Formula  Symmetry  Case  Theory  Remark  Result  measured
tetragonal Ti$_2$FeNiPt$_2$Al$_2$  P$\bar{4}$m2, No. 115  -  r2SCAN  -  shortest Ni–Al bond length 2.62 Å; shortest Pt–Al bond length 2.62 Å; shortest Ti–Fe bond length 2.62 Å; shortest Ti–Pt bond length 2.62 Å  -
tetragonal AgAuIn  I4mm, No. 107  -  r2SCAN  -  calculated E$_g$^SOC 0.00 eV  -
tetragonal MoRh$_3$Al$_2$  P4/mmm, No. 123  -  HSE06  -  modulus of rigidity (Hill average) 146.1 GPa; isotropic Young's modulus in the Voigt–Reuss–Hill (VRH) scheme 366.3 GPa; elastic tensor component C$_{11}$ 465.6 GPa; elastic tensor component C$_{12}$ 118.1 GPa; elastic tensor component C$_{13}$ 166.8 GPa; elastic tensor component C$_{33}$ 399.6 GPa  -
K2TaNbO6  P4/mmm  -  evGW0@r2SCAN  -  calculated VBM–CBM gap 2.93 eV  KTa0.5Nb0.5O3 (alloy): band gap 3.6 eV
monoclinic Na$_3$InPa$_2$Te$_6$  C2/m, No. 12  -  r2SCAN+rVV10  -  V$_{zz}$ at the In nucleus 3.16 ×10²¹ V/m²; asymmetry parameter of the electric field gradient at In 0.10; modulus of the indium nuclear quadrupole coupling e²Qq/h 59.0 MHz; highest ν$_{NQR}$(In) 9.82 MHz  -
trigonal Ca$_3$TeSe$_2$  P$\bar{3}$m1, No. 164  -  r2SCAN+rVV10 and r2SCAN  -  Fröhlich coupling constant α for electrons 1.27; E$_b$ (electron polaron) 40 meV; effective mass of the electron polaron 0.50 m_0; Fröhlich coupling constant α for holes 1.53; polaronic binding energy of a hole 49 meV; polaron-renormalised hole mass 0.88 m_0  -
orthorhombic CsErZnTe$_3$  Cmcm, No. 63  on the r2SCAN+rVV10 structure  mTASK  4f levels left out  calculated smallest direct band-gap energy E$_g$,dir 2.61 eV  band gap 2.12 eV (approximate value)
monoclinic KNpTiO$_5$  C2/c, No. 15  -  r2SCAN  -  electron effective mass at 4° from the c axis 1.5 m_0; electron effective mass along the b axis 16 m_0; CB effective mass m$_e$* at 4° from the a* direction 26 m_0  -